{"compound": "SrSnP", "space_group": "P4/nmm", "method": "r²SCAN", "volume of the conventional unit cell (Z = 2) [Å³]": 172.2, "volume per atom [Å³]": 28.70}
{"compound": "tetragonal CaPt₂GaSi", "space_group": "I4mm", "method": "rMS-RPBEl", "volume of the conventional unit cell [Å³]": 180.0, "number of formula units Z": 2}
{"compound": "orthorhombic Y₄Pt₃Zn", "space_group": "Pmm2", "method": "r²SCAN", "volume of the conventional unit cell (Z = 1) [Å³]": 179.4}
{"compound": "monoclinic Fe₂PtNi", "space_group": "P2/m", "method": "MACE-MPA-0 (machine-learned potential)", "volume of the conventional unit cell (4 atoms) [Å³]": 51.53}
{"compound": "hexagonal Mg₃AgAl₃Ge₂", "space_group": "P-62m", "method": "r²SCAN", "volume of the conventional unit cell [Å³]": 163.1, "number of atoms in the cell": 9}
{"compound": "Sn2GeSi3N8", "space_group": "Pm", "method": "r²SCAN", "volume of the conventional unit cell [Å³]": 173.4, "number of atoms in the cell": 14}
{"compound": "tetragonal TiWMo₂Si₈", "space_group": "P4/mmm", "method": "rev-vdW-DF2", "volume of the conventional unit cell [Å³]": 164.3, "number of atoms in the cell": 12}
{"compound": "tetragonal Cs₂AgInClF₅", "space_group": "I4mm", "method": "PET-MAD-S 1.6 (machine-learned potential)", "volume of the conventional unit cell (20 atoms) [Å³]": 415.3}
{"compound": "orthorhombic Mg₂CdHgS₂Se₂", "space_group": "Pmm2", "method": "r²SCAN", "volume of the conventional unit cell [Å³]": 206.7, "number of formula units Z": 1, "volume per atom [Å³]": 25.84}
{"compound": "hexagonal Zn₃GeAl", "space_group": "P6₃mc", "method": "GGA-PBEsol", "volume of the conventional unit cell [Å³]": 156.0, "number of atoms in the cell": 10, "volume per atom [Å³]": 15.60}
{"compound": "monoclinic K₄CdZnSn₂", "space_group": "Cm", "method": "GGA-PBEsol", "volume of the conventional unit cell [Å³]": 1703, "number of formula units Z": 6}
{"compound": "MgCd3Se2S2", "space_group": "Pm", "method": "GGA-PBE", "volume of the conventional unit cell [Å³]": 219.6, "number of formula units Z": 1}
{"compound": "tetragonal GeScSbS₄", "space_group": "I-4m2", "method": "PET-MAD-S 1.6 (machine-learned potential)", "volume of the conventional unit cell (14 atoms) [Å³]": 309.2}
{"compound": "In3Sn(PF6)3Cl2", "space_group": "P1", "method": "r2SCAN+rVV10", "volume of the conventional unit cell (Z = 1) [Å³]": 446.6}
{"compound": "monoclinic SnGe₃Se₂Te₂", "space_group": "Cm", "method": "PET-OMat-S (machine-learned potential)", "volume of the conventional unit cell (16 atoms) [Å³]": 437.7, "volume per atom [Å³]": 27.36}
{"compound": "tetragonal BaAu₂As₂", "space_group": "I4/mmm", "method": "r²SCAN", "volume of the conventional unit cell (Z = 2) [Å³]": 234.6}
{"compound": "delafossite LuAgO₂", "method": "r2SCANh", "volume of the conventional unit cell (hexagonal axes, 12 atoms) [Å³]": 187.1}
{"compound": "Ti2Cu3", "space_group": "C2/m", "method": "GGA-PBEsol", "volume of the conventional unit cell (Z = 2) [Å³]": 134.0}
{"compound": "orthorhombic NaLi₂AsO₄", "space_group": "Pmn2₁", "method": "r2SCAN+rVV10", "volume of the conventional unit cell [Å³]": 179.4, "number of atoms in the cell": 16}
{"compound": "MgZn2As2P4", "space_group": "P-42m", "method": "r²SCAN", "volume of the conventional unit cell (9 atoms) [Å³]": 189.1}
{"compound": "Mo2IrO6", "space_group": "P-3m1", "method": "GGA-PBEsol", "remark": "not the ground state", "volume of the conventional unit cell [Å³]": 87.85, "number of atoms in the cell": 9}
{"compound": "orthorhombic KCoN", "space_group": "Pnma", "method": "r²SCAN", "volume of the conventional unit cell [Å³]": 276.1, "number of atoms in the cell": 12}
{"compound": "cubic SrClF", "space_group": "F-43m", "method": "PET-OMAD-S (machine-learned potential)", "volume of the conventional unit cell (Z = 4) [Å³]": 267.7, "volume per atom [Å³]": 22.31}
{"compound": "CsCl-type RuAl", "method": "GGA-PBE", "volume of the conventional unit cell [Å³]": 27.08, "number of formula units Z": 1, "volume per atom [Å³]": 13.54}
{"compound": "rhombohedral CsO₃I", "space_group": "R3m", "method": "GGA-PBEsol", "volume of the conventional unit cell (hexagonal axes, Z = 3) [Å³]": 294.1, "volume per atom [Å³]": 19.60}
{"compound": "hexagonal Sc₃CoAl₃Ge₂", "space_group": "P-62m", "method": "LDA", "volume of the conventional unit cell [Å³]": 142.9, "number of formula units Z": 1}
{"compound": "Ag2ZnIn", "space_group": "I4/mmm", "method": "r²SCAN", "volume of the conventional unit cell [Å³]": 142.4, "number of atoms in the cell": 8}
{"compound": "tetragonal LiZrIrSn", "space_group": "P4₂/mmc", "method": "GGA-PBEsol", "volume of the conventional unit cell (8 atoms) [Å³]": 135.2}
{"compound": "cubic Ba₂ZrGeO₆", "space_group": "Fm-3m", "method": "vdW-DF-cx", "volume of the conventional unit cell [Å³]": 533.7, "number of formula units Z": 4}
{"compound": "tetragonal Sc₂MnRuCo₄C₂", "space_group": "I4/mmm", "method": "r²SCAN", "volume of the conventional unit cell (Z = 2) [Å³]": 236.1, "volume per atom [Å³]": 11.81}
{"compound": "monoclinic C₄H₉PO₄S", "space_group": "Pc", "method": "rVV10", "volume of the conventional unit cell [Å³]": 410.0, "number of atoms in the cell": 38}
{"compound": "orthorhombic BaZnInGa₂", "space_group": "Imm2", "method": "r²SCAN", "volume of the conventional unit cell (Z = 2) [Å³]": 238.1}